Simulation summary

formula  space group  system  method  thermoelectric power at room temperature and a carrier density of 1e+18 cm⁻³ [μV K⁻¹]  thermoelectric power at room temperature and a carrier density of 1e+19 cm⁻³ [μV K⁻¹]  thermoelectric power at room temperature and a carrier density of 1e+20 cm⁻³ [μV K⁻¹]  thermoelectric power at room temperature and a carrier density of 1e+21 cm⁻³ [μV K⁻¹]
BaSrTi2O6  P4/mmm, no. 123  p-type transport  r2SCAN+SOC  726  528  332  152